Simulation summary

With r2SCAN, we obtain for indium phosphide (InP) (remark: signs depend on the cell's orientation) a second-harmonic coefficient (d14) of 73.6 pm/V.
Calculations on Ca2LaZn4 (Immm) with r2SCAN yield an interband ε2 (0.5 eV) of 89, an interband ε2 (0.75 eV) of 60, an interband ε2 (1 eV) of 34, an interband ε2 (1.25 eV) of 24, an interband ε2 (1.5 eV) of 21 and an interband ε2 (2 eV) of 9.9.
Calculations on Li2CuBr4 (C2/m) with r²SCAN shifted to the HSE06 gap yield a computed onset above band gap of 0.14 eV, an onset of direct absorption at 10 per μm of 2.43 eV, a direct absorption at 589 nm of 0.00 per μm and an efficiency of an ideal solar cell 0.5 μm thick by direct absorption of 14.2 %.
With r2SCAN, we obtain for Li3Rh2IrO6 (C2/m) an electron density of states mass of 3.0 m_e, an effective density of conduction states at 300 K of 1.3e+20 per cm³, a distance to the next conduction band of 0.19 eV, a hole mass of 9.2 m_e, a hole density of states mass of 16 m_e and an effective density of valence states at 300 K of 1.6e+21 per cm³.
With r²SCAN with HSE06 band edges, we obtain for Ru2Si/GaP (110) (remark: this method failed a lab check: a barrier's change between two contacts on one III–V crystal; this method failed a lab check: a barrier's change between two nitrides or other such compounds on Si or Ge) an electron barrier of 1.36 eV and a hole barrier of 0.879 eV.
Calculations on Co7Cu (Fm-3m) with r2SCAN yield a volume of 11 Å³/atom.
With PBEsol, we obtain for a niobium-for-scandium substitution in Sc2PdCu2 (P4/mbm) (substituted fraction x = 1/12) a density of states within about 0.4 eV of the Fermi level of 0.775 states/eV per atom.
With r2SCAN, we obtain for YSc2SnB (P4/mmm) a plasma frequency of 1.35 eV, a rms Fermi velocity of 2.70 ×10⁵ m/s, a resistivity times mean free path of 80.6 ×10⁻¹⁶ Ω m², a lowest plasma frequency of 1.28 eV, a highest plasma frequency of 1.47 eV and a resistivity times mean free path along best axis of 69.3 ×10⁻¹⁶ Ω m².
Calculations on FeReF6 (C2/m) with r²SCAN+U yield a site moments (Fe) of 3.48 μB and a site moments (Re) of -1.46 μB.
Calculations on SrCa5Mg6 (Cmmm) with r2SCAN yield an energy of formation of -0.1 eV/atom.
With r²SCAN+rVV10, we obtain for R-3m RbTmO2(10-14) on P2/c LuTaO4(010) a work of separation of 0.907 J/m², a shortest distance across of 2.12 Å and an interface dipole of -2.35 eV.
Calculations on SrZrPt2Zn2 (P-3m1) with r2SCAN yield a reflectance (450 nm) of 48 %, a reflectance (550 nm) of 57 %, a reflectance (633 nm) of 59 % and a reflectance (650 nm) of 58 %.
Calculations on A15 niobium-germanium (Pm-3n) with r2SCAN yield a net moment of 0.1 μB/atom.
With r²SCAN+rVV10, we obtain for Cs2NiMoSe4 (Fddd) an energy above hull of 0.0 meV/atom, a cohesive energy of 3.86 eV/atom and a density of 4.90 g/cm³.
With r2SCAN, we obtain for V2WMo (Fm-3m) a wavelength (dip in reflectance) of 400 nm and a reflectance (dip in reflectance) of 54 %.
Calculations on Sc(ClO4)2(OH)·H2O (P21/c) with r²SCAN+rVV10 yield a field gradient Vzz (Sc) of -1.14 ×10²¹ V/m², a field gradient's asymmetry (Sc) of 0.51, a quadrupole coupling size (Sc) of 6.09 MHz and a highest NQR line (Sc) of 1.27 MHz.
Calculations on CaTe2O5 (P21/c) with r2SCAN yield an energy above hull of 0.0 meV/atom, a cohesive energy of 4.36 eV/atom, a density of 4.56 g/cm³ and a formation energy with spin-orbit coupling of -1.744 eV/atom.
Calculations on Rh2Sb on 3C-SiC(001) with r²SCAN with HSE06 band edges (remark: this method failed its lab check) yield an electron barrier of 0.84 eV and a hole barrier of 1.38 eV.
With HSE06, we obtain for YAlS3 (Ama2) a computed least direct gap of 3.48 eV.
Calculations on Ti6Mn5Ir (Immm) with r2SCAN yield a plasma frequency of 4.26 eV, a rms Fermi velocity of 3.85 ×10⁵ m/s, a resistivity times mean free path of 11.7 ×10⁻¹⁶ Ω m², a lowest plasma frequency of 4.07 eV, a highest plasma frequency of 4.61 eV and a resistivity times mean free path along best axis of 9.96 ×10⁻¹⁶ Ω m².
Calculations on CaBi2O6 (P-31m) with strained cells' stresses (r²SCAN) yield a longitudinal modulus, as AMSET was given it of 149 GPa.
With r2SCAN, we obtain for Ca6ZrS8(210) surface (Fm-3m) a surface energy of 0.8 J/m2.
Calculations on YPt2Sn (Cmcm) with r2SCAN yield a unscreened plasma energy of free electrons of 3.87 eV, a least unscreened plasma energy over polarisations of 3.00 eV, a lowest plasmon of 13.07 eV, a plasmonic quality −ε1/ε2 at 633 nm of 0.05, a sunlight absorbed by an opaque piece of 45 % and a daylight through a 10 nm film of 29 %.
Calculations on CeAlGeO (P4/nmm) with r2SCAN yield a site moments (Ce) of 0.87 μB.
With r2SCAN, we obtain for ScCuAgZn (F-43m) a nearest neighbours (Cu–Zn) of 2.75 Å, a nearest neighbours (Sc–Ag) of 2.75 Å and a nearest neighbours (Sc–Cu) of 2.75 Å.
Calculations on PbAt2 (R-3m) with r²SCAN+rVV10+SOC yield a volume of 44 Å³/atom.
Calculations on ScIn2Sn (P4/mmm) with r2SCAN yield a reflectance (450 nm) of 63 %, a reflectance (550 nm) of 68 %, a reflectance (633 nm) of 69 % and a reflectance (650 nm) of 69 %.
Calculations on Y2UPuP4 (P2/m) with r2SCAN yield a computed band gap of 0.0 eV.
With r2SCAN, we obtain for zirconium dialuminide (ZrAl2) (P63/mmc) a bulk over shear modulus of 1.23, a longitudinal sound speed of 7.45 km/s, a transverse sound speed of 4.66 km/s, a mean sound speed of 5.13 km/s, a Debye temperature of 587 K and a minimum lattice thermal conductivity of 1.4 W/(m K).
Calculations on Ba2Cu2Cd2S5 (C2/m) with PET-OMAD-S+D3(BJ) (machine-learned potential) yield a lowest optical phonon at the zone centre (negative if imaginary) of 25.94 cm⁻¹.
Calculations on In5As3S3 (Pmm2) with r2SCAN yield an energy of formation of -0.5 eV/atom.
With rVV10, we obtain for cubic potassium manganese fluoride a spin moment of Mn of 4.09 μB. In experiments on it, the ordered moment is 5 μB (perovskite, for Mn).